DFT results

Calculations on InZrPt<sub>2</sub> (No. 59) with DFT-r2SCAN yield an energy above the hull (EAH) of 57 meV/atom, a cohesive energy per atom of 5.77 eV atom⁻¹, a density of states at the Fermi level of 0.56 per eV per atom, a bare electronic specific heat coefficient γ of 5.32 mJ/(mol K²), a theoretical density of 13.86 g cm⁻³ and an energy of formation including the spin-orbit interaction of -0.885 eV atom⁻¹.
Calculations on CaSrBaSeO<sub>6</sub> (No. 216) with DFT-r2SCAN yield a constant-volume heat capacity at 50 K of 44 J/(mol K), a constant-volume heat capacity at 100 K of 94 J/(mol K), a constant-volume heat capacity at 200 K of 159 J/(mol K), a constant-volume heat capacity at 298 K of 196 J/(mol K), a constant-volume heat capacity at 600 K of 233 J/(mol K) and a constant-volume heat capacity at 1000 K of 243 J/(mol K).
With DFT-r2SCAN, we obtain for Y3Pt2Zn4 (C2/m) an energy above the hull (EAH) of 41 meV/atom, a cohesive energy per atom of 4.09 eV atom⁻¹, a density of states at the Fermi level of 0.61 per eV per atom, a bare electronic specific heat coefficient γ of 13.05 mJ/(mol K²), a theoretical density of 8.59 g cm⁻³ and an energy of formation including the spin-orbit interaction of -0.796 eV atom⁻¹.
Calculations on PdCoSi<sub>2</sub> (No. 26) with PBEsol+DMFT yield a Sommerfeld coefficient γ of 3.376 mJ/(mol K²).
Experimentally, FeB (Pnma) has a Sommerfeld coefficient of 10.33 mJ/(mol K²). Calculations on FeB (Cmcm) with PBEsol+DMFT yield a Sommerfeld coefficient γ of 22.90 mJ/(mol K²).
With DFT-r2SCAN, we obtain for IrCo<sub>2</sub>Sb<sub>6</sub> (No. 162) an energy above the hull (EAH) of 139 meV/atom, a cohesive energy per atom of 3.64 eV atom⁻¹, a density of states at the Fermi level of 0.49 per eV per atom, a bare electronic specific heat coefficient γ of 10.26 mJ/(mol K²), a theoretical density of 8.92 g cm⁻³ and an energy of formation including the spin-orbit interaction of -0.100 eV atom⁻¹.
With DFT-r2SCAN, we obtain for Ti3NbAu2C2 (P3m1) an energy above the hull (EAH) of 39 meV/atom, a cohesive energy per atom of 5.99 eV atom⁻¹, a density of states at the Fermi level of 0.71 per eV per atom, a bare electronic specific heat coefficient γ of 13.44 mJ/(mol K²), a theoretical density of 9.62 g cm⁻³ and an energy of formation including the spin-orbit interaction of -0.690 eV atom⁻¹.
Calculations on Sc5CoZn4 (P4/mmm) with DFT-r2SCAN yield an energy above the hull (EAH) of 3 meV/atom, a cohesive energy per atom of 3.47 eV atom⁻¹, a density of states at the Fermi level of 0.64 per eV per atom, a bare electronic specific heat coefficient γ of 15.1 mJ/(mol K²) and a theoretical density of 5.05 g cm⁻³.
With DFT-r2SCAN, we obtain for Au<sub>8</sub>Ag<sub>2</sub>Rh (No. 12) an energy above the hull (EAH) of 58 meV/atom, a cohesive energy per atom of 3.49 eV atom⁻¹, a density of states at the Fermi level of 0.34 per eV per atom, a bare electronic specific heat coefficient γ of 8.9 mJ/(mol K²), a theoretical density of 16.71 g cm⁻³ and an energy of formation including the spin-orbit interaction of 0.012 eV atom⁻¹.
Calculations on amorphous 51.5Al<sub>2</sub>O<sub>3</sub>-30.3TiO<sub>2</sub>-18.2SiO<sub>2</sub> (mol%) with r2SCAN+rVV10 (remark: a learned potential made the glass) yield a vibrational entropy (300 K) of 1.66 k_B per atom and an energy of zero-point motion of 89.7 meV/atom.
With DFT-r2SCAN, we obtain for ZrNiPt2 (I4/mmm) an energy above the hull (EAH) of 63 meV/atom, a cohesive energy per atom of 6.30 eV atom⁻¹, a density of states at the Fermi level of 0.45 per eV per atom, a bare electronic specific heat coefficient γ of 4.20 mJ/(mol K²), a theoretical density of 14.61 g cm⁻³ and an energy of formation including the spin-orbit interaction of -0.857 eV atom⁻¹.
With r2SCAN+rVV10, we obtain for Cd<sub>2</sub>Ge<sub>2</sub>As<sub>3</sub>P (No. 5) a phonon entropy at 50 K of 42.4 J/(mol K), a phonon entropy at 100 K of 105.6 J/(mol K), a phonon entropy at 200 K of 208.8 J/(mol K), a phonon entropy at 298 K of 280.0 J/(mol K), a phonon entropy at 600 K of 414.4 J/(mol K) and a phonon entropy at 1000 K of 515.2 J/(mol K).
Calculations on AlCa<sub>2</sub>Si<sub>3</sub> (No. 44) with DFT-r2SCAN yield an energy above the hull (EAH) of 39 meV/atom, a cohesive energy per atom of 4.05 eV atom⁻¹, a density of states at the Fermi level of 0.29 per eV per atom, a bare electronic specific heat coefficient γ of 4.14 mJ/(mol K²) and a theoretical density of 2.52 g cm⁻³.
With r2SCAN+rVV10, we obtain for a-Ge<sub>50</sub>Sb<sub>13</sub>Si<sub>7</sub>S<sub>30</sub> (remark: a learned potential made the glass) a vibrational entropy (300 K) of 4.02 k_B per atom and an energy of zero-point motion of 36.4 meV/atom.
Calculations on Ta<sub>2</sub>BaF<sub>12</sub> (No. 1) with DFT-r2SCAN yield a phonon entropy at 50 K of 74 J/(mol K), a phonon entropy at 100 K of 165 J/(mol K), a phonon entropy at 200 K of 316 J/(mol K), a phonon entropy at 298 K of 430 J/(mol K), a phonon entropy at 600 K of 664 J/(mol K) and a phonon entropy at 1000 K of 849 J/(mol K).
With DFT-r2SCAN, we obtain for YbAuIn (P-62m) a constant-volume heat capacity at 50 K of 45.6 J/(mol K), a constant-volume heat capacity at 100 K of 65.1 J/(mol K), a constant-volume heat capacity at 200 K of 72.0 J/(mol K), a constant-volume heat capacity at 298 K of 73.5 J/(mol K), a constant-volume heat capacity at 600 K of 74.4 J/(mol K) and a constant-volume heat capacity at 1000 K of 74.7 J/(mol K).